First-principles data

With vdW-DF2, we obtain for Y3PS2 (space group C2/c) (remark: doubtful: it includes the strain energy of another functional's geometry) an energy per atom referenced to the Immm atomic arrangement of 0.161 meV atom⁻¹.

With rev-vdW-DF2, we obtain for Ru2CuAl6 (space group C2/m) (atomic ordering with C2/m symmetry) (remark: doubtful: it includes the strain energy of another functional's geometry) an energy per atom referenced to the Immm atomic arrangement of -2.062 meV atom⁻¹.